Simulation summary

formula & symmetry & theory & magnetic moment [μB/formula unit] \\
\hline
GdMo$_2$SiC & Cmcm & DFT-r2SCAN & 0.00 \\